Q: What does DFT-PBE give for tetragonal Y2Cu2In [#127]?
A: The unit cell volume is 214.2 Å³, the number of atoms in the cell is 10 and the volume per atom is 21.42 Å³.

Task: estimate the DFT-r2SCAN result for Ba5Rh2Ag [I4/mcm].
Answer: volume of the conventional unit cell 1132 Å³, number of atoms in the cell 32 and volume per atom 35.38 Å³